First-principles data

[r2SCAN+U] Ni0.875Ge0.125O (space group Fm-3m), randomly mixed alloy: average nearest-neighbor distance d(Ni–O) = 2.12 angstrom, average nearest-neighbor distance d(Ge–O) = 2.29 angstrom
[r²SCAN] In0.208Sc1.792O3 (space group Ia-3), random alloy: average nearest-neighbor distance d(In–O) = 2.17 angstrom, average nearest-neighbor distance d(Sc–O) = 2.12 angstrom